Simulation summary

| Crystal | Method | Result |
|---|---|---|
| Rh(001) coating on Sr-terminated SrZrO3(101) | r2SCAN+rVV10 | interfacial separation 2.27 Å |
| Re(0001) coating on LaAlO3(10−10) | r2SCAN+rVV10 | interfacial separation 1.62 Å |
| Ni(111) coating on NaF(001) | r2SCAN+rVV10 | interfacial separation 2.35 Å |
| monolayer BiOCl on NbN(100) | r2SCAN+rVV10 | interfacial spacing 2.78 Å; WF of the contact 3.14 eV; vacuum-level shift ΔE_vac upon sheet adsorption 0.954 eV |
| Ir(111) coating on CaCO3(10−14) | r2SCAN+rVV10 | interfacial separation 2.32 Å |
| Rh(111) coating on α-silicon nitride-type Si3N4(10−10) | r2SCAN+rVV10 | interfacial separation 1.90 Å |
| Ru(0001) coating on CaO(110) | r2SCAN+rVV10 | interfacial separation 2.31 Å |
| Al(111) coating on TaN-terminated Ta2N(−12−11) | r2SCAN+rVV10 | interfacial separation 2.18 Å |
| Ta(110) coating on PtCoO2(01−12) | r2SCAN+rVV10 | interfacial separation 1.61 Å |
| TiN(001) coating on Li2SiO3(100) | r2SCAN+rVV10 | interfacial separation 2.13 Å |
| Ir(001) on LaInO3(100) (orthorhombic perovskite structure) | r2SCAN+rVV10 | interfacial separation 1.54 Å |
| Re(0001) coating on rutile-type TiO2(101) | r2SCAN+rVV10 | interfacial separation 1.35 Å |
| Rh(111) coating on AlN(10−10) | r2SCAN+rVV10 | interfacial separation 2.10 Å |
| Ir(111) coating on TaN-terminated tungsten carbide-type TaN(10−11) | r2SCAN+rVV10 | interfacial separation 2.14 Å |
| Mo(110) coating on Zr-terminated CaZrO3(010) | r2SCAN+rVV10 | interfacial separation 1.59 Å |